Computed values

scheelite-type calcium tungsten oxide by vdW-DF-cx → unit cell volume (Z = 4) 308.7 Å³
Zr3N3SF (R-3m, rhombohedral) by r2SCAN+rVV10 → unit cell volume (hexagonal axes) 645.1 Å³, number of formula units Z 6
CrW3C2N2 (P-6m2) by vdW-DF3-opt2 → cell volume 78.59 Å³, number of atoms in the cell 8
CuSnF6 (R-3, rhombohedral) by DFT (PBE) → cell volume (hexagonal axes) 347.6 Å³, number of formula units Z 3
δ-TiH2 (Fm-3m) by BEEF-vdW → volume of the unit cell 86.76 Å³, number of formula units Z 4
MgZn2Ga8 (C2/m, monoclinic) by DFT (r2SCAN) → unit cell volume (22 atoms) 381.0 Å³
K3BiSe3 (P213, cubic) by r2SCAN+rVV10 → unit-cell volume 908.6 Å³, number of formula units Z 4
BaCaPdSi3 (Fmmm, orthorhombic) by DFT (r2SCAN) → unit cell volume 1121 Å³, number of atoms in the cell 48
BaCa2Sb2 (P-3m1) by DFT-LDA → unit cell volume (Z = 1) 182.8 Å³
KCo2Mg9 (P6/mmm) by DFT-LDA → cell volume V (12 atoms) 275.9 Å³
MgIr2Sn2 (P-3m1, trigonal) by MACE-MPA-0 (machine-learned potential) → cell volume V (5 atoms) 95.72 Å³, volume per atom 19.14 Å³
TaNbGaB (Cm, monoclinic) by MS-PBEl → volume of the conventional unit cell 239.2 Å³, number of formula units Z 4
Y3ScCu4 (P4/mmm, tetragonal) by DFT (PBEsol) → unit cell volume 153.3 Å³, number of formula units Z 1
NiIn2SnO6 (P-6m2, hexagonal) by CHGNet 0.3.0 (machine-learned potential) → unit cell volume 131.5 Å³, number of atoms in the cell 10
Ti4Ta5C8F2 (P-3m1, trigonal) by r2SCAN+rVV10 → cell volume V 212.8 Å³, number of atoms in the cell 19, volume per atom 11.20 Å³
Sc4LiPb (P-6m2, hexagonal) by SevenNet-0 (machine-learned potential) → cell volume 140.9 Å³, number of atoms in the cell 6
Ba2CaF6 (Immm, orthorhombic) by MS0 → volume of the conventional unit cell 317.6 Å³, number of formula units Z 2, volume per atom 17.64 Å³
YbAcON (Pca21, orthorhombic) by DFT (r2SCAN) → cell volume (16 atoms) 325.8 Å³
MgCd2Se3 (Cc, monoclinic) by hybrid DFT (HSE06) → volume of the conventional unit cell 673.8 Å³, number of formula units Z 4, volume per atom 28.07 Å³
RbHS2O7 (P21/c, monoclinic) by DFT (r2SCAN) → conventional cell volume 656.0 Å³, number of formula units Z 4
Si4C3Ge (Pmc21, orthorhombic) by DFT (r2SCAN) → volume of the unit cell (16 atoms) 199.6 Å³
MoTaNb2C2 (P3m1) by PET-OMAD-S (machine-learned potential) → cell volume V 80.07 Å³, number of formula units Z 1
L12 ErPt3 by DFT (r2SCAN) → volume of the unit cell (4 atoms) 67.20 Å³
Pd5Si (R32) by PET-OMat-S (machine-learned potential) → unit-cell volume (hexagonal axes, Z = 3) 266.9 Å³
LaNaO2 (R-3m) by OFR2 → volume of the conventional unit cell (hexagonal axes, Z = 3) 236.9 Å³
Cs2GeS3 (C2/m) by r2SCAN+rVV10 → conventional cell volume (Z = 4) 800.9 Å³
Au2Ag3Zn6 (C2/m, monoclinic) by DFT (PBEsol) → unit cell volume (Z = 2) 354.3 Å³
AgIn3As2S2 (P-4m2, tetragonal) by r2SCAN+rVV10 → unit cell volume 209.2 Å³, number of formula units Z 1, volume per atom 26.15 Å³
HfZrNb2Ga2 (P4/nmm, tetragonal) by PET-MAD-S 1.6 (machine-learned potential) → cell volume V 226.3 Å³, number of atoms in the cell 12, volume per atom 18.86 Å³
SrAg2GeSe4 (I222) by HSEsol → volume of the unit cell 398.1 Å³, number of formula units Z 2
LiNb2O3(OH) (P21/m) by DFT (r2SCAN) → unit cell volume (16 atoms) 151.5 Å³
LiTlSe (P4/nmm, tetragonal) by r2SCAN+rVV10 → cell volume 141.6 Å³, number of atoms in the cell 6